Simulation summary

Within r2SCAN+rVV10, CuGa2AsTe2 in I-4m2 is found to have a magnetic moment of 0.0 Bohr magnetons per atom.

Within r2SCAN, orthorhombic intermetallic Pd2HfSn in Pmmn, No. 59 is found to have an average QTAIM charge of Pd of -0.90 e, an average QTAIM charge of Hf of 1.72 e and an average QTAIM charge of Sn of 0.08 e.